Calculated properties

| formula | symmetry | case | theory | isomeric shift of Sn referred to CaSnO3 or SnO2 [mm/s] | electric quadrupole splitting at the tin nucleus [mm/s] | principal EFG component Vzz at the Sn site [×10²¹ V/m²] | electric field gradient asymmetry η at the tin nucleus |
|---|---|---|---|---|---|---|---|
| SnRb2I5 | No. 8 | 119Sn Mössbauer spectrum | r2SCAN+rVV10 | 2.99 | 0.41 | -4.82 | 0.38 |